DFT results

1. rhombohedral Ag1 Cu2 Ni1 in No. 166: DFT-PBEsol conventional cell volume (hexagonal axes) 150.4 Å³, number of atoms in the cell 12
2. tetragonal Ba1 Ni2 O3 in No. 141: r2SCAN+U cell volume 321.8 Å³, number of atoms in the cell 24
3. LiCuPb in P63/mmc: DFT-PBE unit cell volume (Z = 2) 112.8 Å³
4. tetragonal O6 Pb1 Ru2 Sr1 in No. 121: MACE-MPA-0 (machine-learned potential) volume of the unit cell (20 atoms) 254.0 Å³
5. hexagonal MoP: PET-MAD-S 1.6 (machine-learned potential) cell volume V 28.84 Å³, number of atoms in the cell 2, volume per atom 14.42 Å³
6. hexagonal La2O3 in P-3m1: DFT-PBE conventional cell volume 83.20 Å³, number of formula units Z 1
7. cubic Cd1 Se4 Sn3 in No. 221: MS-PBEl cell volume (Z = 1) 210.2 Å³, volume per atom 26.28 Å³
8. tetragonal Cl5 Cs2 N1 Tc1 in No. 107: r2SCAN+rVV10 conventional cell volume (Z = 2) 511.2 Å³
9. MgSiO$_3$ ilmenite: MACE-MPA-0 (machine-learned potential) cell volume V (hexagonal axes, 30 atoms) 271.3 Å³, volume per atom 9.045 Å³
10. cubic Laves phase LuIr$_2$: HSE06+D3 unit cell volume 400.3 Å³, number of formula units Z 8
11. 1T-HfSe2 in P-3m1: vdW-DF3-opt2 unit cell volume (3 atoms) 73.89 Å³
12. monoclinic C$_6$H$_{16}$N$_4$O$_6$ in No. 14: r2SCAN+rVV10 cell volume 496.0 Å³, number of formula units Z 2, volume per atom 7.750 Å³
13. orthorhombic O3 Zn1 Zr1 in No. 62: MACE-MPA-0 (machine-learned potential) unit-cell volume 238.2 Å³, number of formula units Z 4, volume per atom 11.91 Å³
14. tetragonal As1 Li1 Mn1 in No. 129: DFT-r2SCAN (remark: not the ground state; doubtful: it relaxed to a cell whose proportions differ from the given one's by over 8%) unit cell volume (Z = 2) 115.3 Å³
15. tetragonal As1 Zr3 in No. 86: r2SCAN+rVV10 unit cell volume (Z = 8) 658.9 Å³
16. orthorhombic La2 N1 Ni2 O3 in No. 69: DFT-PBEsol unit cell volume 405.8 Å³, number of atoms in the cell 32
17. SnSeTe in P-3m1: rVV10 unit cell volume 175.7 Å³, number of atoms in the cell 6
18. stannite-type CuZn$_2$InSe$_4$: DFT-PBE volume of the conventional unit cell 390.4 Å³, number of atoms in the cell 16, volume per atom 24.40 Å³
19. Ag3NiCoMnO6 in C2: r2SCAN+U conventional cell volume 275.0 Å³, number of atoms in the cell 24
20. trigonal B2 C8 Hg1 P8 in No. 164: HSE06+D3(BJ) volume of the conventional unit cell 444.3 Å³, number of atoms in the cell 19, volume per atom 23.39 Å³
21. tetragonal Ag1 Ta8 in No. 139: EAM (force field) unit cell volume (18 atoms) 326.1 Å³, volume per atom 18.12 Å³
22. Zn2STe in P-4m2: Stillinger-Weber (force field) conventional cell volume 96.92 Å³, number of atoms in the cell 4
23. ScZr2Zn3 in P4/mmm: DFT-HSE06 unit-cell volume 111.4 Å³, number of formula units Z 1
24. tetragonal Al1 Au1 Te2 in No. 122: DFT-r2SCAN unit cell volume 479.2 Å³, number of formula units Z 4
25. Ti3CuAg2S8 in R-3m: N12 unit cell volume (hexagonal axes, Z = 3) 782.6 Å³
26. tetragonal Au1 Zn1 Zr1 in No. 107: SevenNet-0 (machine-learned potential) (remark: doubtful: it relaxed to a cell whose proportions differ from the given one's by over 8%) unit cell volume 108.8 Å³, number of formula units Z 2
27. orthorhombic S3 Sn4 Te1 in No. 38: optB88-vdW cell volume V 436.0 Å³, number of formula units Z 2, volume per atom 27.25 Å³
28. SiGe7 in Amm2: Tersoff (force field) conventional cell volume 356.4 Å³, number of atoms in the cell 16
29. orthorhombic O4 S1 Sb4 Te1 in No. 65: DFT-r2SCAN volume of the conventional unit cell (Z = 2) 349.7 Å³
30. Pt7VO16 in C2/m: r2SCAN+U cell volume V 509.8 Å³, number of atoms in the cell 48
31. cubic Si2 Sn1 in No. 225: optB86b-vdW unit cell volume (12 atoms) 281.9 Å³
32. hexagonal As7 Dy2 Fe12 in No. 174: DFT-r2SCAN cell volume V 311.4 Å³, number of atoms in the cell 21